Computed values

With r²SCAN+U, we obtain for triclinic MnCr3P6Te2O24 [No. 1] a cell volume (Z = 1) of 452.5 Å³.

With MS-PBEl, we obtain for trigonal BaTaBiO6 [No. 149] a unit cell volume of 154.4 Å³, a number of atoms in the cell of 9 and a volume per atom of 17.16 Å³.

With r²SCAN, we obtain for tetragonal Ag2As [No. 129] a volume of the unit cell of 112.5 Å³, a number of formula units Z of 2 and a volume per atom of 18.75 Å³.

Calculations on tetragonal Ba2CuScO4 [No. 123] with r²SCAN yield a volume of the unit cell of 135.8 Å³, a number of formula units Z of 1 and a volume per atom of 16.98 Å³.

Calculations on hexagonal BaAu2 [No. 191] with MS-B86bl yield a cell volume V of 86.04 Å³ and a number of atoms in the cell of 3.

With SevenNet-l3i5 (machine-learned potential), we obtain for tetragonal Cr5MoGe2 [No. 115] a unit cell volume (8 atoms) of 100.7 Å³.

Calculations on triclinic YbRh(CO3)2 [No. 2] with r²SCAN yield a volume of the unit cell of 113.9 Å³ and a number of formula units Z of 1.

Calculations on BaV2SnO6 [P4/mmm] with SevenNet-l3i5 (machine-learned potential) yield a conventional cell volume of 123.9 Å³, a number of formula units Z of 1 and a volume per atom of 12.39 Å³.

Calculations on Co4PdPt3 [Cm] with PET-OMat-S (machine-learned potential) yield a conventional cell volume of 215.1 Å³ and a number of atoms in the cell of 16.

Calculations on cubic Fe3Ni [No. 223] with r²SCAN yield a volume of the unit cell of 93.41 Å³ and a number of formula units Z of 2.

With PET-OMat-S (machine-learned potential), we obtain for monoclinic InGa4Al3Sb4As4 [No. 6] a conventional cell volume of 440.6 Å³, a number of formula units Z of 1 and a volume per atom of 27.54 Å³.

With GGA-PBEsol, we obtain for tetragonal Hf3TiPd2 [No. 99] a volume of the unit cell of 108.1 Å³ and a number of formula units Z of 1.

With r²SCAN, we obtain for tetragonal YRhCuSi2 [No. 119] a conventional cell volume of 160.0 Å³ and a number of atoms in the cell of 10.

With r²SCAN, we obtain for cubic HfNi4Cu [No. 216] a unit cell volume (24 atoms) of 292.8 Å³.

Calculations on orthorhombic CrWN2 [No. 25] with PET-OMat-S (machine-learned potential) yield a unit-cell volume of 37.29 Å³ and a number of formula units Z of 1.

With r²SCAN, we obtain for tetragonal TaIr4Al5 [No. 123] a unit cell volume (Z = 1) of 140.3 Å³ and a volume per atom of 14.03 Å³.

Calculations on monoclinic ScGa3Al2N6 [No. 8] with PET-OMAD-S (machine-learned potential) yield a volume of the unit cell of 276.2 Å³, a number of atoms in the cell of 24 and a volume per atom of 11.51 Å³.

With GGA-PBEsol, we obtain for Cr3Si-type V3Au a volume of the conventional unit cell of 111.1 Å³ and a number of atoms in the cell of 8.

Calculations on Pt3In2S2 [R-3m] with PET-OMAD-S (machine-learned potential) yield a unit cell volume (hexagonal axes, 21 atoms) of 396.4 Å³.

With r²SCAN, we obtain for MnFePt2 [P4/mmm] a unit cell volume (Z = 1) of 57.16 Å³.

Calculations on calcium metagermanate garnet with HSE yield a unit-cell volume of 1944 Å³, a number of formula units Z of 32 and a volume per atom of 12.15 Å³.

With r²SCAN, we obtain for monoclinic LiCa4(BO3)3 [No. 9] a conventional cell volume of 781.3 Å³ and a number of formula units Z of 4.

Calculations on Ga2InPAs2 [Imm2] with PET-OMAD-S (machine-learned potential) yield a unit cell volume of 282.2 Å³ and a number of formula units Z of 2.

With GGA-PBEsol, we obtain for PbSi2CGe2 [Imm2] a unit cell volume of 252.6 Å³, a number of atoms in the cell of 12 and a volume per atom of 21.05 Å³.

Calculations on orthorhombic YMnO3 [Pnma] with GGA-PBEsol yield a cell volume V of 219.4 Å³, a number of atoms in the cell of 20 and a volume per atom of 10.97 Å³.

Calculations on orthorhombic Rh2CuZn8 [No. 71] with r²SCAN yield a conventional cell volume of 304.0 Å³ and a number of formula units Z of 2.

With GGA-PBEsol, we obtain for tetragonal HfPt2Cu [No. 123] a cell volume V of 61.10 Å³ and a number of atoms in the cell of 4.

Calculations on monoclinic MgZr3Co3Ru [No. 8] with MACE-MPA-0 (machine-learned potential) yield a unit cell volume of 254.7 Å³ and a number of formula units Z of 2.

Calculations on orthorhombic (H3O)Fe2O(AsF6)4F [No. 26] with r²SCAN+U+rVV10 yield a unit cell volume of 857.5 Å³ and a number of atoms in the cell of 72.

Calculations on tetragonal Zr2PtSiGe [No. 87] with r²SCAN yield a unit cell volume of 691.7 Å³ and a number of formula units Z of 8.

With PET-OMAD-S+D3(BJ) (machine-learned potential), we obtain for orthorhombic mercury sulfide [No. 62] (remark: doubtful: it relaxed to a cell whose proportions differ from the given one's by over 8%) a unit cell volume (8 atoms) of 175.2 Å³.

With r²SCAN+rVV10, we obtain for NiTe3 [Pnnm] a cell volume (16 atoms) of 400.0 Å³.